First-principles data

Crystal; Space group; Case; Functional; Result
wurtzite gallium nitride; P6₃mc, No. 186; Li_Ga–Zn_Ga complex; r²SCAN; minimum energy found with respect to the nearest pair for charge -3 and defect–defect distance 4.5 Å -0.39 eV
wurtzite AlN; P63mc; Ga on Al's site next to Hf on Al's site; r²SCAN; minimum energy found with respect to the nearest pair for charge +1 and defect–defect distance 4.37 Å -0.01 eV